Computed values

[r2SCAN+rVV10] Mg5ZnCl12 [C2/m]: hole effective mass perpendicular to the ab plane = 1.7 mₑ, mh* (∥ a) = 8.1 mₑ, hole effective mass along b = 9.5 mₑ
[r2SCAN] B1 Cu1 O2 [No. 122], calculated at 300 K: cubic force at classical thermal amplitudes (% of harmonic) = 14, percentage share of four-phonon interactions in the scattering of heat-conducting phonons = 29, percentage contribution of tunneling to thermal conductivity = 11
[r2SCAN+rVV10] Br2 C1 Gd1 Y1 [No. 156]: Curie temperature = 3.1 K, magnetic ordering temperature in the mean-field approximation = 8.0 K, Curie–Weiss temperature = 8.0 K, magnon bandwidth W = 1.0 meV
[r2SCAN+U] Bi1 Fe1 O6 Sb1 [No. 149]: Fermi-level density of states g(EF) in the presence of SOC = 0.14 per eV per atom